Calculations on AcN in P6_3mc (temperature: 300) with DFT-r2SCAN yield a c-axis lattice thermal conductivity at 300 K from the Boltzmann transport equation with r2SCAN of 31.64 W/m·K.